Simulation summary

Compound, Space group, Case, Functional, Remark, Result
monoclinic ZnGeN₂, P2₁/c, holes, HSE06 + spin-orbit coupling, -, thermoelectric power (TEP) at 300 K with doping of 1e+18 per cubic centimetre 614 μV K⁻¹; thermoelectric power (TEP) at 300 K with doping of 1e+19 per cubic centimetre 416 μV K⁻¹; thermoelectric power (TEP) at 300 K with doping of 1e+20 per cubic centimetre 223 μV K⁻¹; thermoelectric power (TEP) at 300 K with doping of 1e+21 per cubic centimetre 78 μV K⁻¹
orthorhombic LiNiMnO₄, Imma, -, r2SCAN+U, -, calculated Eg (direct) 0.80 eV
CaSnO3, Pnma, "neutral O vacancy, site 8d at 0.2 0.55 0.7, O-rich", DFT-r2SCAN, -, E_f (unrelaxed) 5.05 eV; net magnetic moment change Δμ 0.0 μB
monoclinic C₈H₁₆Cl₂S₂Se, C2/c, -, r2SCAN+rVV10, -, electric field gradient Vzz at Se -98.3 ×10²¹ V/m²; EFG asymmetry (Se) 0.16; electric field gradient Vzz at S -14.4 ×10²¹ V/m²; EFG asymmetry (S) 0.90; S quadrupolar coupling constant CQ (absolute value) 24.1 MHz; highest nuclear quadrupole resonance frequency of sulfur 13.6 MHz
monoclinic NiPd, C2/m, -, DFT-PBEsol, -, minority-spin electron-phonon coupling constant λ 0.47; transport e-ph coupling strength of minority-spin electrons 0.51
Zr3Te4, P63/m, -, r2SCAN+rVV10, -, total DOS at the Fermi energy calculated with SOC 0.29 per eV per atom
tetragonal TlAmMo₂O₈, P4/nnc, -, DFT-r2SCAN, -, magnetisation μ0M 0.37 T
cubic UNi₄Pt, F-43m, -, "Meep, on r2SCAN", -, wire-grid PER at 365 nm 30.4 dB; TM transmittance of the wire-grid polarizer at 365 nm 67 %
trigonal Ba₃MgU₂O₉, P-3m1, -, r2SCAN+U, has imaginary modes; without LO-TO splitting, ω_max(Γ) 768 cm^-1
monazite-type PrPO₄, -, -, DFT-r2SCAN, -, electron DOS mass mde 2.0 mₑ; effective density of states in the conduction band at 300 K 7.3e+19 cm^-3; E_CB2 − E_CB1 0.00 eV; effective mass (holes) 4.5 mₑ; hole DOS effective mass 4.7 mₑ; effective valence band density of states (300 K) 2.6e+20 cm^-3
MgIr2Ga, P4/mmm, -, DFT-r2SCAN, -, free-carrier plasma frequency 6.97 eV; root-mean-square Fermi velocity 10.4 ×10⁵ m/s; ρ·λ 10.9 ×10⁻¹⁶ Ω m²; lowest plasma frequency ωp 6.94 eV; highest plasma frequency ωp in any direction 7.02 eV; best-axis ρλ 10.6 ×10⁻¹⁶ Ω m²
monoclinic BiMn₂I₈, C2/m, -, r2SCAN+U+rVV10, -, calculated bandgap energy 0.8 eV
rhombohedral Ni₃Ag₃Sn₂ (11-20) surface, R-3m, d_slab = 8.7 Å, DFT-HSE06, doubtful: it includes the strain energy of another functional's geometry, surface formation energy 1.0 J/m²
orthorhombic Li₂TaO₃, Fddd, -, DFT-r2SCAN, -, calculated lowest direct bandgap including spin-orbit interaction 0.99 eV
a-La₀.₄O₀.₆, -, "cobalt interstitial defect (Coᵢ), site average", DFT-HSE06, this method failed its lab check; a learned potential made the glass, effective on-site correlation energy U at charge +3 1.06 eV; effective on-site correlation energy U at charge +2 1.77 eV; effective on-site correlation energy U at charge +1 0.77 eV
SnSe2 on HfNBr, -, -, r2SCAN+rVV10 with HSE06 band edges, -, CBM of SnSe₂ relative to HfNBr -1.04 eV
MnTa3Se8, P-3m1, "gap: HSE06, wavelength: 365, period: 100, width: 30, height: 150", "r2SCAN+rVV10, with independent particles", -, 365 nm refractive index (RI) of the film 2.41; film extinction coefficient at 365 nm 0.91
orthorhombic LaPdZnAl₂, Imm2, -, DFT-r2SCAN, -, unscreened free-electron (Drude) plasma energy 4.78 eV; smallest principal Drude plasma energy ħω_p 4.35 eV; lowest plasmon energy ħω_pl 12.67 eV; plasmonic FOM (−Re ε/Im ε) at 633 nm 0.47; percentage of solar radiation absorbed by an opaque slab 36 %; daylight transmission at 10 nm thickness 31 %
tetragonal TbNiBC, P4/nmm, -, DFT-r2SCAN, -, atomic volume 12 Å3/atom
orthorhombic SrLaAgTeS₂, Cmcm, -, r2SCAN+rVV10, -, electric field gradient Vzz at La 8.20 ×10²¹ V/m²; EFG asymmetry (La) 0.61; La quadrupolar coupling constant CQ (absolute value) 40.8 MHz; highest nuclear quadrupole resonance frequency of lanthanum 8.41 MHz; electric field gradient Vzz at Te -12.9 ×10²¹ V/m²; EFG asymmetry (Te) 0.50
Ac2ScMoO6, P21/c, -, r2SCAN+U, -, effective mass of electrons 1.30 mₑ
orthorhombic Ni₅Pt₆Ga, Immm, -, DFT-r2SCAN, -, Ni 3d PDOS per atom integrated over occupied states 8.7; centre of gravity of the occupied Ni 3d states with respect to the Fermi energy -2.03 eV; Pt 5d PDOS per atom integrated over occupied states 9.0; centre of gravity of the occupied Pt 5d states with respect to the Fermi energy -3.72 eV; Ga 4s PDOS per atom integrated over occupied states 1.2; centre of gravity of the occupied Ga 4s states with respect to the Fermi energy -7.75 eV
monoclinic Zr₂Ti₃Si₄ (010) surface, P2₁/c, d_slab = 13.5 Å, DFT-HSE06, doubtful: it includes the strain energy of another functional's geometry, surface formation energy 2.5 J/m²
Mn5Co6Si, Immm, -, r2SCAN + spin-orbit coupling, -, magnetocrystalline anisotropy K 0.14 MJ/m³; magnetocrystalline energy 0.011 meV per magnetic atom; magnetocrystalline anisotropy field μ₀H_A 0.19 T; magnetic hardness parameter 0.23; theoretical (BH)_max 247 kJ/m³; magnetic polarization J (spin only) 1.81 T